Simulation summary

According to HISS, intermetallic NiCu5Al4 (P3m1, trigonal) has a density of states within about 0.2 eV of the Fermi energy of 0.232 states/eV per atom, a spin polarisation near the Fermi level of -2.40 % and a maximum site-projected spin moment of 1.278 μ_B.
According to LDA, the (110) surface of YAg2In (Fm-3m) (4.9 Å film) has a density of states within about 0.2 eV of the Fermi energy of 0.522 states/eV per atom.